Simulation summary

With r2SCAN meta-GGA, we obtain for Zr5CuBi3 (space group P63/mcm, No. 193) a computed band gap Eg of 0.00 eV. With r2SCAN meta-GGA, we obtain for Mg2ZnAl2 (space group C2/c, No. 15) a NN Zn–Zn separation of 2.46 Å, a Zn–Al nearest-neighbor distance of 2.60 Å and a Mg–Zn nearest-neighbor distance of 2.86 Å. Calculations on SrCaAg (space group C2/m) with r2SCAN meta-GGA yield a 11 component of the elastic stiffness tensor in Voigt notation of 23.7 GPa, a 12 component of the elastic stiffness tensor in Voigt notation of 20.8 GPa, a 13 component of the elastic stiffness tensor in Voigt notation of 15.3 GPa, a 22 component of the elastic stiffness tensor in Voigt notation of 32.8 GPa, a 23 component of the elastic stiffness tensor in Voigt notation of 20.1 GPa and a 33 component of the elastic stiffness tensor in Voigt notation of 40.4 GPa. Calculations on ordered GaSb0.5As0.5 (space group I-42d, No. 122) with r2SCAN + spin-orbit coupling (remark: The undoped crystal's own electrons and holes change the coefficient by 10 μV/K or more up to 10¹⁸ per cm³ at 900 K, and the second set's often at heavier doping and lower temperature too. Those values hang on the gap, and on giving electrons and holes the same relaxation time. r2SCAN usually makes a gap too narrow. HSE06 gives these bands a gap of 0.97 eV) yield a ni at room temperature of 2.3e+13 cm^-3, a ni at 600 K of 2.1e+16 cm^-3 and a ni at 900 K of 4e+17 cm^-3.